First-principles data

When FeSbTe in Pmn21 is calculated with r²SCAN, the V/N is 21.4 Å^3/atom.
When BiMgSc₂O₆ in R3, rhombohedral is calculated with r²SCAN, the V/N is 12.3 Å^3/atom.